DFT results

compound & space group & method & Tc (μ* = 0.10) [K] & Tc (μ* = 0.16) [K] \\
\hline
NiAs-type AlP & P63/mmc & r²SCAN & 0.00 & 0.00 \\
Mg₃Pt₂Au & P4/mmm & r²SCAN & 0.00 & 0.00 \\
CrB-type ThRu & - & r²SCAN & 0.77 & 0.17 \\
LaPd₄In₂ & I4/mmm & r²SCAN & 0.34 & 0.00 \\